First-principles data

Within r²SCAN, SrEuH2Cl2 (P4mm) is found to have a shear modulus of 27.5 GPa, a Young's modulus of 68.2 GPa, a Poisson ratio of 0.24, a density of 4.53 g/cm³, a hydrostatic bulk modulus of 43.7 GPa and a universal anisotropy index of 0.25.
Within r2SCAN+rVV10, MgBe$_2$Te$_3$ (Cmc2$_1$) is found to have a shear modulus of 27 GPa and a Young's modulus of 69 GPa.
Within r²SCAN, Sr$_2$AuIn$_7$ (P4mm) is found to have a shear modulus of 17.8 GPa, a Young's modulus of 47.5 GPa, a Poisson ratio of 0.34, a density of 7.07 g/cm³, a hydrostatic bulk modulus of 47.8 GPa and a universal anisotropy index of 0.30.
K2PtCl6-type Rb$_2$ZrCl$_6$ was studied in r2SCAN+rVV10, where its shear modulus equals 9.6 GPa, its Young's modulus equals 24.4 GPa, its Poisson ratio equals 0.28, its density equals 3.10 g/cm³, its hydrostatic bulk modulus equals 18.1 GPa and its universal anisotropy index equals 0.47. Experiment gives it a density of 2.94 g/cm³ (298 K).
Within r²SCAN, Pd$_6$Ge$_2$Sb (P$\bar{6}$2m) is found to have a shear modulus of 37.2 GPa, a Young's modulus of 103 GPa, a Poisson ratio of 0.38, a density of 10.5 g/cm³, a hydrostatic bulk modulus of 139 GPa and a universal anisotropy index of 2.1.
Within r²SCAN, La$_6$CoRh$_2$Au (R3) is found to have a shear modulus of 11.0 GPa, a Young's modulus of 29.6 GPa, a Poisson ratio of 0.34, a density of 7.24 g/cm³, a hydrostatic bulk modulus of 31.3 GPa and a universal anisotropy index of 1.3.
Within r²SCAN, Co$_3$Al$_2$B$_2$ (Cmmm) is found to have a shear modulus of 124 GPa, a Young's modulus of 310 GPa, a Poisson ratio of 0.25, a density of 6.20 g/cm³, a hydrostatic bulk modulus of 205 GPa and a universal anisotropy index of 0.19.
NaZn$_2$GaTe$_4$ (I$\bar{4}$2m) was studied in r2SCAN+rVV10, where its shear modulus equals 13 GPa and its Young's modulus equals 34 GPa.
SrPtCu (Imma) was studied in r²SCAN, where its shear modulus equals 37.8 GPa, its Young's modulus equals 100 GPa, its Poisson ratio equals 0.32, its density equals 10 g/cm³, its hydrostatic bulk modulus equals 94.9 GPa and its universal anisotropy index equals 0.32.
Within r²SCAN, ZrVSi (I4/mmm) is found to have a shear modulus of 78 GPa and a Young's modulus of 198 GPa.
Ga$_2$GeTe (I$\bar{4}$2d) was studied in r2SCAN+rVV10, where its shear modulus equals 34 GPa and its Young's modulus equals 84 GPa.
Within r²SCAN, Hf$_2$TiNi$_4$As$_4$ (Pm) is found to have a shear modulus of 70.2 GPa, a Young's modulus of 182 GPa, a Poisson ratio of 0.30, a density of 9.21 g/cm³, a hydrostatic bulk modulus of 150 GPa and a universal anisotropy index of 0.08.
Within r²SCAN, TaIr4Al5 (P4/mmm) is found to have a shear modulus of 128 GPa, a Young's modulus of 323 GPa, a Poisson ratio of 0.26, a density of 12.8 g/cm³, a hydrostatic bulk modulus of 225 GPa and a universal anisotropy index of 0.17.
TbMn$_2$Si$_2$ (I4/mmm) was studied in r²SCAN, where its shear modulus equals 73.1 GPa, its Young's modulus equals 170 GPa, its Poisson ratio equals 0.16, its density equals 6.49 g/cm³, its hydrostatic bulk modulus equals 83.1 GPa and its universal anisotropy index equals 0.34.
Ga$_2$TeSe (P$\bar{6}$m2) was studied in r2SCAN+rVV10, where its shear modulus equals 19 GPa and its Young's modulus equals 46 GPa.
Within r²SCAN, NbV4W5 (P4/mmm) is found to have a shear modulus of 62.1 GPa, a Young's modulus of 172 GPa, a Poisson ratio of 0.39, a density of 13.5 g/cm³, a hydrostatic bulk modulus of 254 GPa and a universal anisotropy index of 0.69.
Within r²SCAN, InVO$_4$ (Cmcm) is found to have a shear modulus of 45 GPa and a Young's modulus of 116 GPa.
Within r²SCAN, LuB$_2$C$_2$ (Pbam) is found to have a shear modulus of 158 GPa and a Young's modulus of 373 GPa.
Within r²SCAN, Ba$_2$Be$_2$ThO$_6$ (C2/m) is found to have a shear modulus of 36 GPa and a Young's modulus of 96 GPa.
Within r²SCAN, La2PdAu (P21/m) is found to have a shear modulus of 12.1 GPa, a Young's modulus of 34.3 GPa, a Poisson ratio of 0.42, a density of 9.03 g/cm³, a hydrostatic bulk modulus of 69.3 GPa and a universal anisotropy index of 1.8.
LiNiCoS4 (Imma) (no spin) was studied in r²SCAN, where its shear modulus equals 39 GPa and its Young's modulus equals 101 GPa.
Within r2SCAN+U, LiFeVO4 (Pnma) is found to have a shear modulus of 27 GPa and a Young's modulus of 72 GPa.
Within r2SCAN+rVV10, SiP (P6$_3$/mmc) is found to have a shear modulus of 31 GPa and a Young's modulus of 75 GPa.
Within r2SCAN+U, FeTi(PO4)2 (P21/m) is found to have a shear modulus of 45.2 GPa, a Young's modulus of 107 GPa, a Poisson ratio of 0.18, a density of 3.41 g/cm³, a hydrostatic bulk modulus of 54.7 GPa and a universal anisotropy index of 0.55.